First-principles data

DFT-r2SCAN gives the (010) surface plane of omeiite (OsAs2) (Pnnm) an E_surf of 1.64 J/m2.
DFT-PBEsol gives TiCoCu4 (F-43m) (on the lattice of ZrCoCu4) (remark: doubtful) a magnetic moment of 0.04 μB/atom.
DFT-r2SCAN gives La2Sc2Si2O (I4/mmm) an average Bader charge of La of 1.28 e, an average Bader charge of Sc of 1.58 e, an average Bader charge of Si of -2.12 e and an average Bader charge of O of -1.48 e.
DFT-r2SCAN gives the (011) surface of SnNbO3F (Pna21) an E_surf of 0.53 J/m2.
DFT-r2SCAN predicts that Y4MgO6 (Cmcm) has a ρ_calc of 5.33 g/cc, a decomposition energy ΔE_d (compound minus competing phases) of 336 meV per atom, an E_coh of 6.39 eV atom⁻¹ and a DOS at E_F of 0.18 per eV per atom.
DFT-r2SCAN gives Cu3V(PO4)4 (Pm) a 44 component of the elastic stiffness tensor in Voigt notation of 47.1 GPa, a 55 component of the elastic stiffness tensor in Voigt notation of 50.5 GPa, a 66 component of the elastic stiffness tensor in Voigt notation of 22.3 GPa, a 15 component of the elastic stiffness tensor in Voigt notation of 4.2 GPa, a 25 component of the elastic stiffness tensor in Voigt notation of -1.0 GPa and a 35 component of the elastic stiffness tensor in Voigt notation of 19.2 GPa.
DFT-r2SCAN gives the 119Sn Mössbauer spectrum of PrSn2 (Cmmm) a mean isomer shift δ with respect to CaSnO3 or SnO2 of 2.24 mm/s.
DFT-r2SCAN gives Fe3Pd6Cu2 (C2/m) a site-resolved magnetic moment (Cu) of 0.06 μB.